Computed values

orthorhombic AuSbSe in Pca21, orthorhombic was studied in r²SCAN+rVV10, where its cell volume V (Z = 4) equals 312.4 Å³. monoclinic Tl3Nd2NpS6 in C2/m, monoclinic was studied in r²SCAN+rVV10, where its cell volume V (24 atoms) equals 658.6 Å³ and its volume per atom equals 27.44 Å³.